DFT results

| Crystal | Space group | Theory | Calculated band gap [eV] |
|---|---|---|---|
| Cr2 Ni1 Ru1 | I4/mmm, #139 | DFT (r2SCAN) | 0.0 |